Calculated properties

r2SCAN+rVV10 gives GaNiRuSi (space group Pmmm) a unit cell volume (4 atoms) of 48.77 Å³.

PET-OMAD-S (machine-learned potential) predicts that InCu2Zr (space group Fm-3m) has a unit cell volume of 255.2 Å³, a number of atoms in the cell of 16 and a volume per atom of 15.95 Å³.

GGA-PBEsol gives AlNb (space group P-3m1) a unit cell volume (Z = 2) of 67.90 Å³.

SCAN gives hcp yttrium (space group P6_3/mmc) a unit cell volume (2 atoms) of 66.49 Å³.

r2SCAN+rVV10 predicts that AcLiCs2Br6 (space group P2_1/c) has a unit cell volume of 729.0 Å³ and a number of formula units Z of 2.

r2SCAN+rVV10 predicts that MgGaAlSe4 (space group I-4) has a unit cell volume (Z = 2) of 352.2 Å³.

GGA-PBEsol predicts that ordered Zn0.75Cd0.25Se (space group Amm2) has a unit cell volume of 399.8 Å³ and a number of atoms in the cell of 16.

r²SCAN predicts that aluminum oxide (space group P-1) has a unit cell volume of 374.0 Å³ and a number of formula units Z of 8.

BLYP gives NaTe (space group R3m) a unit cell volume (hexagonal axes) of 422.7 Å³, a number of atoms in the cell of 12 and a volume per atom of 35.22 Å³.

GGA-PBEsol predicts that Al6ScMg (space group P4/mmm) has a unit cell volume (8 atoms) of 137.5 Å³ and a volume per atom of 17.19 Å³.

CHGNet 0.3.0 (machine-learned potential) gives lanthanum zirconate (space group C2/m) a unit cell volume (22 atoms) of 411.1 Å³.

r²SCAN gives PtNiMg2Sr8 (space group Imm2) a unit cell volume of 1786 Å³ and a number of atoms in the cell of 48.

GGA-PBEsol gives VNbY2O8 (space group I-4m2) a unit cell volume of 327.8 Å³ and a number of formula units Z of 2.

HSEsol gives HgCd4STe4 (space group R3m) a unit cell volume (hexagonal axes) of 959.3 Å³ and a number of atoms in the cell of 30.

r2SCAN+rVV10 predicts that Ta2Ti2CrVC6 (space group C2) (remark: doubtful) has a unit cell volume of 242.9 Å³ and a number of formula units Z of 2.

GGA-PBE predicts that Ni2ZnPt3 (space group C2/m) has a unit cell volume of 165.5 Å³ and a number of atoms in the cell of 12.

r2SCAN+rVV10 predicts that SrCoMoN3 (space group P21/c) has a unit cell volume of 344.4 Å³, a number of atoms in the cell of 24 and a volume per atom of 14.35 Å³.

PET-OMat-S (machine-learned potential) predicts that ordered Sn0.25Ge0.75Se (space group C2/m) has a unit cell volume of 385.8 Å³, a number of atoms in the cell of 16 and a volume per atom of 24.11 Å³.

PET-OMat-S (machine-learned potential) gives Al2Ru3Cu (space group P-3m1) a unit cell volume (6 atoms) of 80.01 Å³.

r²SCAN predicts that MnOF (space group I4_1/a) has a unit cell volume (48 atoms) of 544.3 Å³.

GGA-PBEsol predicts that tetragonal spinel zinc manganite (remark: not the ground state) has a unit cell volume (28 atoms) of 301.2 Å³.

r²SCAN predicts that C6H4BO2Br (space group C2/c) has a unit cell volume of 709.5 Å³ and a number of atoms in the cell of 56.

GGA-PBEsol predicts that RhFe7Mn4Si4 (space group P-43m) has a unit cell volume of 173.1 Å³ and a number of formula units Z of 1.

r²SCAN gives Mg2YCa (space group P4/mmm) a unit cell volume of 117.0 Å³, a number of formula units Z of 1 and a volume per atom of 29.26 Å³.